First-principles data

DFT-r2SCAN gives HfRhGa (P-62m) a L* of 76, a redness (a*) of -1, a color parameter b* of -3 and a CIELAB chroma C* of 3.